First-principles data

compound, symmetry, system, functional, result
VCrRuGe, F-43m, -, DFT (r2SCAN), density of states at the Fermi level 0.43 per eV per atom
CuCaO₂, P4/mmm, +0.8% isotropic strain within the (110) plane, DFT (PBEsol), density of states N(E) averaged over approximately EF ± 0.2 eV 0.176 states/eV per atom; ⟨vF⟩ 6.706 10⁵ m/s; direction-averaged ωp 4.329 eV; ρ0λ averaged over transport directions 18.44 10⁻¹⁶ Ω m²; ΔE vs. the undeformed cell 1.236 meV per atom; avg. in-plane stress (+ = tension) 2.134 GPa